Within r2SCAN, Cr$_{3}$Ti$_{5}$C$_{2}$N$_{2}$ [C2] (remark: doubtful) is found to have a cell volume V (Z = 2) of 293.5 Å³ and a volume per atom of 12.23 Å³. WOCl3 [P42nm] was studied in PBE, where its cell volume V equals 557.6 Å³, its number of atoms in the cell equals 20 and its volume per atom equals 27.88 Å³. Within r2SCAN, In$_{2}$TeS [R$\bar{3}$m] is found to have a cell volume V (hexagonal axes) of 314.2 Å³ and a number of formula units Z of 3. Within SOGGA, NbNiPt intermetallic [Pma2] is found to have a cell volume V of 170.8 Å³ and a number of atoms in the cell of 12. WFe$_{2}$Ni intermetallic [I4/mmm] was studied in r2SCAN, where its cell volume V (Z = 2) equals 96.99 Å³. Si$_{4}$Sn$_{3}$Ge [Pm$\bar{3}$m] was studied in PBE, where its cell volume V equals 172.4 Å³, its number of formula units Z equals 1 and its volume per atom equals 21.55 Å³. Within PBEsol, Ta$_{4}$Mo intermetallic [R$\bar{3}$m] is found to have a cell volume V (hexagonal axes, Z = 3) of 256.8 Å³. Within PBE0, YbBrF [P4/nmm] is found to have a cell volume V (Z = 2) of 133.3 Å³ and a volume per atom of 22.22 Å³.